With PBE, we obtain for NiCuAl3 intermetallic in P-3m1, #164 a unit-cell volume of 143.9 Å³, a number of atoms in the cell of 10 and a volume per atom of 14.39 Å³.
Calculations on Ti2Ru3Al intermetallic in P4/mmm, #123 with r2SCAN yield a unit-cell volume (6 atoms) of 84.41 Å³.
With r2SCAN, we obtain for La4Si4O13 in P-1, #2 a unit-cell volume (Z = 2) of 616.6 Å³.
With rVV10, we obtain for Bi2Sr3O4Te2 in R-3m, #166 a unit-cell volume (hexagonal axes) of 740.1 Å³ and a number of formula units Z of 3.
With PBE, we obtain for Fe3Si in Pm-3m a unit-cell volume of 45.56 Å³, a number of atoms in the cell of 4 and a volume per atom of 11.39 Å³.
With HSE06, we obtain for Zn2Cd3S2Se3 in R3m, #160 a unit-cell volume (hexagonal axes) of 756.2 Å³ and a number of formula units Z of 3.
Calculations on Sb3B3O6(BO3)2 in Cm with PBE yield a unit-cell volume (Z = 2) of 1534 Å³ and a volume per atom of 38.36 Å³.
With PBEsol, we obtain for hafnium titanium gallium nitride (Hf9Ti3Ga4N2) in I4mm, #107 a unit-cell volume of 610.2 Å³ and a number of formula units Z of 2.
With PW91, we obtain for V2O5 in I4/mmm a unit-cell volume (14 atoms) of 218.6 Å³.
Calculations on RbIO3 in R3m with r2SCAN yield a unit-cell volume (hexagonal axes) of 278.4 Å³ and a number of atoms in the cell of 15.
Calculations on Ru3Ga intermetallic in I4/mmm, #139 with r2SCAN yield a unit-cell volume of 109.6 Å³, a number of formula units Z of 2 and a volume per atom of 13.70 Å³.
Calculations on Ca3Al intermetallic in Pm-3m, #221 with PET-OMat-S (machine-learned potential) yield a unit-cell volume (4 atoms) of 126.5 Å³ and a volume per atom of 31.61 Å³.
With PBE, we obtain for platinum palladium silicide (PtPdSi2) in Cc, #9 a unit-cell volume of 486.3 Å³, a number of atoms in the cell of 32 and a volume per atom of 15.20 Å³.
Calculations on lithium holmium arsenide (LiHoAs2) in P4/nmm, #129 with PBE yield a unit-cell volume of 156.3 Å³ and a number of atoms in the cell of 8.
Calculations on lithium manganese silver germanide (Li2MnAg2Ge3) in Pn-3m, #224 with PBE yield a unit-cell volume (16 atoms) of 269.3 Å³.
With r2SCAN, we obtain for lanthanum zirconium rhodium germanide (La2ZrRh4Ge3) in P-4m2, #115 a unit-cell volume (10 atoms) of 192.8 Å³.